Simulation summary

We ran r2SCAN+rVV10 on K5TlS3 (Imm2) and found that its cell volume V is 592.7 Å³ and its number of atoms in the cell is 18.
We ran CHGNet 0.3.0 (machine-learned potential) on tetragonal LiTiO2 (I41/amd) and found that its cell volume V is 142.7 Å³ and its number of atoms in the cell is 16.
When tetragonal YGaO2S (P4mm) is calculated with WC, the cell volume V (Z = 1) is 77.34 Å³.
We ran HSE06 hybrid DFT on β-divanadium nitride and found that its cell volume V (Z = 3) is 90.73 Å³.